{"formula": "TiVMnCo", "sg": "P4mm", "xc": "DFT (r2SCAN)", "absorptive part of the interband relative permittivity at 0.5 eV": 37, "absorptive part of the interband relative permittivity at 0.75 eV": 26, "absorptive part of the interband relative permittivity at 1 eV": 20, "absorptive part of the interband relative permittivity at 1.25 eV": 20, "absorptive part of the interband relative permittivity at 1.5 eV": 27, "absorptive part of the interband relative permittivity at 2 eV": 38}
{"formula": "CdI2-type silicon(IV) sulfide", "sg": "P-3m1", "case": "electrons as charge carriers", "xc": "HSE06 + SOC", "S at carrier concentration 1e+18 cm⁻³ and T = 300 K [μV K⁻¹]": -585, "S at carrier concentration 1e+19 cm⁻³ and T = 300 K [μV K⁻¹]": -387, "S at carrier concentration 1e+20 cm⁻³ and T = 300 K [μV K⁻¹]": -193, "S at carrier concentration 1e+21 cm⁻³ and T = 300 K [μV K⁻¹]": -48}
{"formula": "PbIn32Sn8S31", "sg": "R3", "xc": "DFT (r2SCAN)", "shear modulus [GPa]": 18, "Young's modulus of elasticity [GPa]": 46}
{"formula": "Gd2OSeF2", "sg": "P63/m", "xc": "DFT (r2SCAN)", "V_zz at the O nucleus [×10²¹ V/m²]": 1.18, "O quadrupolar asymmetry parameter η_Q": 0.19, "O NQCC (absolute value) [MHz]": 0.733, "highest O NQR frequency [MHz]": 0.218, "V_zz at the Se nucleus [×10²¹ V/m²]": -4.70, "Se quadrupolar asymmetry parameter η_Q": 0.72}
{"formula": "Zr3WN6", "sg": "Cmc21", "case": "at 600 K", "xc": "DFT (r2SCAN)", "cutoff frequency for 50% of the phonon heat transport in 100 nm grains [cm⁻¹]": 73, "cutoff frequency for 90% of the phonon heat transport in 100 nm grains [cm⁻¹]": 346}
{"formula": "Mg5Pd6In", "sg": "Immm", "xc": "DFT (r2SCAN)", "ρλ figure of merit along the worst transport axis [×10⁻¹⁶ Ω m²]": 11.9}
{"formula": "BeIn2Br4", "sg": "P21/m", "xc": "r2SCAN + SOC", "energy separation of the spin-split valence bands [meV]": 0.00, "VB spin-splitting coefficient α [eV Å]": 0.00, "conduction-band spin splitting [meV]": 0.00, "spin-splitting parameter α of the conduction band [eV Å]": 0.00}
{"formula": "Zr2Ni2IrPtAl2", "sg": "P-4m2", "xc": "DFT (r2SCAN)", "V_zz at the Zr nucleus [×10²¹ V/m²]": -1.21, "Zr quadrupolar asymmetry parameter η_Q": 0.11, "Zr NQCC (absolute value) [MHz]": 5.15, "highest Zr NQR frequency [MHz]": 1.54, "V_zz at the Al nucleus [×10²¹ V/m²]": -0.39}
{"formula": "Cu2Sn2As3Sb", "sg": "C2", "xc": "DFT (PBEsol)", "lowest optical-branch frequency at the BZ center (negative for an imaginary mode) [cm⁻¹]": 55.14}
{"formula": "RuRh5Pd2", "sg": "I4/mmm", "xc": "DFT (r2SCAN)", "Drude plasma frequency [eV]": 6.26, "root-mean-square Fermi velocity [×10⁵ m/s]": 4.11, "ρ_0 × λ [×10⁻¹⁶ Ω m²]": 5.62, "plasma frequency along the direction where it is lowest [eV]": 5.39, "ħω_p (max) [eV]": 6.65, "electrical resistivity times electron mean free path (ρ·λ) for transport along the best axis [×10⁻¹⁶ Ω m²]": 5.00}
{"formula": "GdAl23Ge6O48", "sg": "Pm", "xc": "PBE0", "remark": "the magnetic order is undecided", "magnetic moment [μB/atom]": 0.09}
{"formula": "Cs3YNp2Se6", "sg": "C2/m", "xc": "r2SCAN+rVV10", "effective mass of electrons [m₀]": 0.44}
{"formula": "Sc3RhPd2Sn3", "sg": "P-62m", "xc": "DFT (r2SCAN)", "V_zz at the Sc nucleus [×10²¹ V/m²]": 0.51, "Sc quadrupolar asymmetry parameter η_Q": 0.84, "Sc NQCC (absolute value) [MHz]": 2.73, "highest Sc NQR frequency [MHz]": 0.541, "V_zz at the Rh nucleus [×10²¹ V/m²]": 9.78, "Rh quadrupolar asymmetry parameter η_Q": 0.00}
{"formula": "Na3Cd2SbO6", "sg": "C2/m", "case": "at 300 K", "xc": "DFT (r2SCAN)", "cutoff frequency for 50% of the phonon heat transport in 100 nm grains [cm⁻¹]": 71, "cutoff frequency for 90% of the phonon heat transport in 100 nm grains [cm⁻¹]": 187}
{"formula": "PbB2S3F2", "sg": "P31m", "xc": "r2SCAN+rVV10", "volume per atom [Å^3/atom]": 16.6}
{"formula": "HgCdAt4", "sg": "P-4m2", "xc": "r2SCAN shifted to the HSE06 gap + SOC", "n_∞": 2.73, "optical permittivity ε_opt": 7.48, "optical constant n at 589 nm": 3.01, "Δn(λ → ∞)": 0.023, "birefringence value (Δn) at λ = 589 nm": 0.064, "threshold energy for direct absorption of 1 per micrometer [eV]": 0.81}
{"formula": "CaMg5Bi4", "sg": "P-3m1", "xc": "r2SCAN + SOC", "remark": "The undoped crystal's own electrons and holes change the coefficient by 10 μV/K or more up to 10¹⁹ per cm³ at 300 K, up to 10²⁰ at 600 K and up to 10²⁰ at 900 K, and the second set's often at heavier doping and lower temperature too. Those values, of which some even have their sign reversed, hang on the gap, and on giving electrons and holes the same relaxation time. r2SCAN usually makes a gap too narrow. HSE06 gives these bands no gap", "intrinsic electron or hole concentration at room temperature [cm⁻³]": 5.3e+18, "intrinsic electron or hole concentration at 600 K [cm⁻³]": 2.3e+19, "intrinsic electron or hole concentration at 900 K [cm⁻³]": 5.1e+19}
{"formula": "double perovskite Sr2CoTeO6", "case": "transition: Néel", "xc": "HSE06 fit to orders", "mean-field Néel temperature T_N from HSE06 energy mapping [K]": 29, "θ_CW (HSE06, fit to magnetic configurations) [K]": -66, "magnon bandwidth W from a fit to HSE06 energies of magnetic configurations [meV]": 9, "spin-wave velocity (HSE06, total-energy mapping) [km/s]": 5.2}
{"formula": "EuGd2BeO5", "sg": "P21/c", "xc": "DFT (r2SCAN)", "mean Bader charge on europium atoms [e]": 1.55, "mean Bader charge on gadolinium atoms [e]": 2.10, "mean Bader charge on beryllium atoms [e]": 1.74, "mean Bader charge on oxygen atoms [e]": -1.50}
{"formula": "Na2MnBr6", "sg": "P21/c", "xc": "hybrid DFT (HSE06)", "calculated minimum direct band gap [eV]": 1.10}
{"formula": "Cs2LiAsO4", "sg": "Cmc21", "xc": "DFT (r2SCAN)", "As NQCC (absolute value) [MHz]": 11.6, "highest As NQR frequency [MHz]": 5.96}
{"formula": "indium(II) telluride", "sg": "R3m", "xc": "HSE06 + SOC", "thermoelectric power of the undoped crystal parallel to the a axis at 600 K [μV K⁻¹]": -500, "thermoelectric power of the undoped crystal parallel to the a axis at 900 K [μV K⁻¹]": -374, "c-axis Seebeck coefficient α_c (undoped, T = 600 K) [μV K⁻¹]": 292, "c-axis Seebeck coefficient α_c (undoped, T = 900 K) [μV K⁻¹]": 200}
{"formula": "Ca3In2O6", "sg": "Pmc21", "xc": "DFT (r2SCAN)", "highest infrared-active longitudinal optical mode frequency [cm⁻¹]": 621}
{"formula": "Ti3Pd2PtGe2Si", "sg": "Amm2", "case": "+3% uniaxial strain along [001], other dimensions held", "xc": "DFT (r2SCAN)", "average nearest-neighbour interatomic distance [Å]": 2.569, "shortest center-to-vertex distance in the Pd coordination polyhedron [Å]": 2.501, "longest Pd bond length in the first coordination shell [Å]": 2.533}